Computed values

Calculations on monoclinic LiSi3As3 (space group C2/m) (temperature: 300) with r²SCAN+rVV10 yield a κ_L along c at 300 K (r2SCAN-BTE) of 5.33 W/m-K.

Calculations on triclinic Mg2Pd6BP (space group P-1) with r2SCAN meta-GGA yield a single-crystal elastic constant C44 of 42.4 GPa, a single-crystal elastic constant C55 of 27.2 GPa, a single-crystal elastic constant C66 of 28.0 GPa, a single-crystal elastic constant C14 of -21.9 GPa, a single-crystal elastic constant C15 of -3.5 GPa and a single-crystal elastic constant C16 of -12.8 GPa.

With Meep, on r²SCAN with the gap of HSE06, we obtain for orthorhombic ScTaNbO2N3 (space group Cmc21) a polarization extinction ratio (PER) of the wire grid at 248 nm of 41.1 dB and a 248 nm transmittance as a wire-grid polarizer of 42 %.

Calculations on tetragonal SrLa2ZnO5 (space group I4/mcm) with r²SCAN shifted to the HSE06 gap yield a zero-frequency electronic refractive index of 2.01, an ε_∞ of 4.04, a 589 nm refractive index of 2.05, a birefringence in the long-wavelength limit of 0.028, a birefringence (λ = 589 nm) of 0.030 and an Abbe value of 38.

With r2SCAN meta-GGA, we obtain for tetragonal FeCrGeSe4 (space group P4122) a local magnetic moment on Fe of 3.20 μB, a local magnetic moment on Cr of 2.88 μB and a local magnetic moment on Ge of -0.06 μB.

Calculations on tetragonal AgCd2InSe4 (space group I-42m) with r2SCAN meta-GGA yield an average volume per atom of 28.5 A^3/atom.

Calculations on a monoclinic AgInTeSe(010) slab (space group Cc) (InTeSe-terminated, with Ag beneath) with r²SCAN+rVV10 yield a surface formation energy of 0.42 J/m².

Calculations on MgTa2O6 (space group P42/mnm) with revPBE+D3 yield a static dielectric constant κ of 33.3. As measured, MgTa2O6 (P42/mnm) has a static permittivity of 30.3 (ceramic, microwave frequency).

Calculations on tetragonal BiPaO4 (space group I41/amd) with r2SCAN meta-GGA yield an incompressibility of 196 GPa.

Calculations on tetragonal Ni2PdGe2 (space group I4/mmm) with r2SCAN meta-GGA yield an average volume per atom of 15.1 A^3/atom.

With r²SCAN+rVV10 and r²SCAN, we obtain for zinc blende CdSe a single-crystal elastic constant C11 of 64.7 GPa, a single-crystal elastic constant C12 of 49.0 GPa and a single-crystal elastic constant C44 of 21.6 GPa.

With r2SCAN meta-GGA, we obtain for rhombohedral Cu4SbP10 (space group R3m) a N(E_F) including spin-orbit coupling of 0.20 per eV per atom.